| Crystal | Symmetry | Theory | Result |
|---|---|---|---|
| rock-salt LiF | - | LAK | unit cell volume (8 atoms) 63.57 Å³ |
| cobalt manganese oxide CoMn₂O₄ | P1, #1 | r2SCAN+U | unit cell volume 305.5 Å³; number of formula units Z 4; volume per atom 10.91 Å³ |
| Cu₄OS | P4̄3m, #215 | r2SCAN+rVV10 | unit cell volume 94.45 Å³; number of atoms in the cell 6 |
| Sc2Ti2O7 | Amm2 | r2SCAN | unit cell volume (22 atoms) 269.1 Å³ |
| Tl₂IBr₃ | Ibam, #72 | r2SCAN+rVV10 | unit cell volume 930.2 Å³; number of formula units Z 4 |
| La₂PdCu intermetallic | P4/mmm, #123 | optB88-vdW | unit cell volume 100.6 Å³; number of atoms in the cell 4; volume per atom 25.16 Å³ |
| Cs₂Ca₂AsSb | P4mm, #99 | r2SCAN | unit cell volume 242.2 Å³; number of formula units Z 1; volume per atom 40.36 Å³ |
| MgCd2HgS4 | Pm | PBEsol | unit cell volume (8 atoms) 194.4 Å³; volume per atom 24.30 Å³ |